Computed values

LaBiO4 (P21/c), 300 K / r2SCAN / 50% thermal conductivity accumulation frequency 49 cm⁻¹ / 90% thermal conductivity accumulation frequency 123 cm⁻¹
AlSb (F-43m), at 300 K / r2SCAN+rVV10 / 50% thermal conductivity accumulation frequency 59 cm⁻¹ / 90% thermal conductivity accumulation frequency 100 cm⁻¹